Within r²SCAN+rVV10, triclinic O2PdF5(01-1) (P1, #1) (outermost layer 2 O (out of O2Pd), subsurface F and F) (remark: The work function lies outside the usual range, so it may be wrong) is found to have a workfunction of 7.36 eV.
tetragonal In4Zn3AgLa2 (P-4m2, #115) was studied in DFT (r2SCAN), where its n(Zn 3d) per atom summed over filled states equals 9.9, its normalized first moment of the occupied Zn 3d projected density of states about E_F equals -7.53 eV, its n(In 5s) per atom summed over filled states equals 1.3, its normalized first moment of the occupied In 5s projected density of states about E_F equals -5.78 eV, its n(In 5p) per atom summed over filled states equals 2.6 and its normalized first moment of the occupied In 5p projected density of states about E_F equals -2.50 eV.
Within r²SCAN+rVV10, monoclinic Ac2NdCs3Te6 (C2/m, #12) (remark: 4f levels left out) is found to have a theoretical bandgap of 1.93 eV.
Within DFT (r2SCAN), monoclinic Ru2BaKO8 (C2/m, #12) is found to have a mean atomic volume of 18.5 Å³ per atom.
LiNpBr6 (R-3) was studied in r²SCAN+rVV10, where its energy above the convex hull equals 53 meV atom⁻¹, its cohesive energy of the solid equals 3.33 eV/atom, its ρ_calc equals 5.01 g/cc and its ΔE_f with SOC equals -1.410 eV/atom.
Within r²SCAN+U, monoclinic PuCa2K3O6 (C2/m, #12) is found to have a fully spin-polarised energy range at the top of the valence band of 0.78 eV and a width of the fully spin-polarized energy window above the CBM of 0.41 eV.
Within DFT (r2SCAN), Sc3PdAg2 (P4/mmm) is found to have a mean atomic volume of 19.2 Å³ per atom.
Within DFT (r2SCAN), amorphous Hf93Al7 oxide (remark: a learned potential made the glass) is found to have a total dielectric constant (electronic + ionic) of 19.273.